| Crystal | Symmetry | Case | Method | Result |
|---|---|---|---|---|
| ZnMg2AsP | P2/m | - | r2SCAN, of the electrons alone, at long wavelengths | n 3.175; linear birefringence 0.097 |
| Al2O3: α-Al2O3 with 1 C, 2 O and 2 H added, and 1 Al removed, in charge state −1, structure 7a33b2 | - | - | PBEsol | E_rel (start = 0) -1.19 eV |
| TaSi | Pm-3m | - | MACE-MPA-0 (machine-learned potential) | mean atomic volume 16 A^3/atom |
| rhombohedral GeTe | - | -1.2% equibiaxial strain in (0001) | B3PW91 | calculated direct band gap 1.497 eV |